DFT results

| Formula | Space group | Method | Remark | Result |
|---|---|---|---|---|
| SrIn2H2 | P-3m1 | PET-OMat-S (machine-learned potential) | - | unit-cell volume (5 atoms) 99.11 Å³ |
| Ag4SiGeS6 | Cm | DFT-PBEsol | doubtful: it relaxed to a cell whose proportions differ from the given one's by over 8% | unit-cell volume 504.7 Å³; number of formula units Z 2 |